1. monoclinic Sr$_{6}$TeSe$_{2}$S$_{3}$ (space group #12): r²SCAN+rVV10 vib. free energy (50 K) 25 meV atom⁻¹, vib. free energy (100 K) 20 meV atom⁻¹, vib. free energy (200 K) -3 meV atom⁻¹, vib. free energy (298 K) -37 meV atom⁻¹, vib. free energy (600 K) -185 meV atom⁻¹, vib. free energy (1000 K) -441 meV atom⁻¹
2. trigonal Tl$_{2}$SnF$_{6}$ (space group #164): r²SCAN vib. free energy (50 K) 37 meV atom⁻¹, vib. free energy (100 K) 30 meV atom⁻¹, vib. free energy (200 K) 6 meV atom⁻¹, vib. free energy (298 K) -28 meV atom⁻¹, vib. free energy (600 K) -173 meV atom⁻¹, vib. free energy (1000 K) -424 meV atom⁻¹
3. HgGa4P4Se (space group R3m): r²SCAN vib. free energy (50 K) 40 meV atom⁻¹, vib. free energy (100 K) 36 meV atom⁻¹, vib. free energy (200 K) 18 meV atom⁻¹, vib. free energy (298 K) -9 meV atom⁻¹, vib. free energy (600 K) -134 meV atom⁻¹, vib. free energy (1000 K) -358 meV atom⁻¹
4. monoclinic MnCr$_{2}$Se$_{3}$S (space group #8): r²SCAN vib. free energy (50 K) 34 meV atom⁻¹, vib. free energy (100 K) 31 meV atom⁻¹, vib. free energy (200 K) 15 meV atom⁻¹, vib. free energy (298 K) -13 meV atom⁻¹, vib. free energy (600 K) -138 meV atom⁻¹, vib. free energy (1000 K) -364 meV atom⁻¹
5. Rh2O3(II)-type gallium oxide: r²SCAN vib. free energy (50 K) 72 meV atom⁻¹, vib. free energy (100 K) 71 meV atom⁻¹, vib. free energy (200 K) 64 meV atom⁻¹, vib. free energy (298 K) 50 meV atom⁻¹, vib. free energy (600 K) -26 meV atom⁻¹, vib. free energy (1000 K) -182 meV atom⁻¹
6. triclinic Na$_{2}$HfSi$_{2}$O$_{7}$ (space group #2): r²SCAN vib. free energy (50 K) 79 meV atom⁻¹, vib. free energy (100 K) 78 meV atom⁻¹, vib. free energy (200 K) 69 meV atom⁻¹, vib. free energy (298 K) 53 meV atom⁻¹, vib. free energy (600 K) -29 meV atom⁻¹, vib. free energy (1000 K) -192 meV atom⁻¹
7. monoclinic strontium hexahydroxocuprate(II) (space group #14): r²SCAN vib. free energy (50 K) 158 meV atom⁻¹, vib. free energy (100 K) 156 meV atom⁻¹, vib. free energy (200 K) 148 meV atom⁻¹, vib. free energy (298 K) 134 meV atom⁻¹, vib. free energy (600 K) 63 meV atom⁻¹, vib. free energy (1000 K) -78 meV atom⁻¹
8. Ta2Ni3S8 (space group Pbam): r²SCAN vib. free energy (50 K) 47 meV atom⁻¹, vib. free energy (100 K) 45 meV atom⁻¹, vib. free energy (200 K) 33 meV atom⁻¹, vib. free energy (298 K) 12 meV atom⁻¹, vib. free energy (600 K) -92 meV atom⁻¹, vib. free energy (1000 K) -289 meV atom⁻¹
9. tetragonal InAlSb$_{2}$ (space group #122): r²SCAN+rVV10 vib. free energy (50 K) 28 meV atom⁻¹, vib. free energy (100 K) 23 meV atom⁻¹, vib. free energy (200 K) -1 meV atom⁻¹, vib. free energy (298 K) -35 meV atom⁻¹, vib. free energy (600 K) -183 meV atom⁻¹, vib. free energy (1000 K) -438 meV atom⁻¹
10. orthorhombic Sr$_{3}$AlP$_{3}$ (space group #64): r²SCAN+rVV10 vib. free energy (50 K) 35 meV atom⁻¹, vib. free energy (100 K) 31 meV atom⁻¹, vib. free energy (200 K) 13 meV atom⁻¹, vib. free energy (298 K) -16 meV atom⁻¹, vib. free energy (600 K) -146 meV atom⁻¹, vib. free energy (1000 K) -377 meV atom⁻¹
11. half-Heusler ScPtBi: r²SCAN vib. free energy (50 K) 25 meV atom⁻¹, vib. free energy (100 K) 19 meV atom⁻¹, vib. free energy (200 K) -4 meV atom⁻¹, vib. free energy (298 K) -39 meV atom⁻¹, vib. free energy (600 K) -189 meV atom⁻¹, vib. free energy (1000 K) -447 meV atom⁻¹
12. SrLaCoO4 (space group I4mm): r²SCAN+U vib. free energy (50 K) 58 meV atom⁻¹, vib. free energy (100 K) 56 meV atom⁻¹, vib. free energy (200 K) 46 meV atom⁻¹, vib. free energy (298 K) 28 meV atom⁻¹, vib. free energy (600 K) -65 meV atom⁻¹, vib. free energy (1000 K) -245 meV atom⁻¹
13. rhombohedral SrLa$_{2}$SnO$_{6}$ (space group #148): r²SCAN vib. free energy (50 K) 52 meV atom⁻¹, vib. free energy (100 K) 50 meV atom⁻¹, vib. free energy (200 K) 37 meV atom⁻¹, vib. free energy (298 K) 16 meV atom⁻¹, vib. free energy (600 K) -88 meV atom⁻¹, vib. free energy (1000 K) -283 meV atom⁻¹
14. beta-lithium vanadyl phosphate: r²SCAN+U vib. free energy (50 K) 89 meV atom⁻¹, vib. free energy (100 K) 88 meV atom⁻¹, vib. free energy (200 K) 82 meV atom⁻¹, vib. free energy (298 K) 70 meV atom⁻¹, vib. free energy (600 K) 1 meV atom⁻¹, vib. free energy (1000 K) -143 meV atom⁻¹
15. rhombohedral Rb$_{4}$MgF$_{6}$ (space group #167): r²SCAN vib. free energy (50 K) 34 meV atom⁻¹, vib. free energy (100 K) 30 meV atom⁻¹, vib. free energy (200 K) 11 meV atom⁻¹, vib. free energy (298 K) -19 meV atom⁻¹, vib. free energy (600 K) -152 meV atom⁻¹, vib. free energy (1000 K) -387 meV atom⁻¹
16. orthorhombic ZrTi$_{3}$N$_{4}$ (space group #65): r²SCAN vib. free energy (50 K) 69 meV atom⁻¹, vib. free energy (100 K) 68 meV atom⁻¹, vib. free energy (200 K) 61 meV atom⁻¹, vib. free energy (298 K) 47 meV atom⁻¹, vib. free energy (600 K) -30 meV atom⁻¹, vib. free energy (1000 K) -189 meV atom⁻¹